a (111)-oriented L21 Ru2MnSi surface (outermost layer Ru, subsurface Mn) was studied in DFT (r2SCAN), where its work function equals 4.53 eV.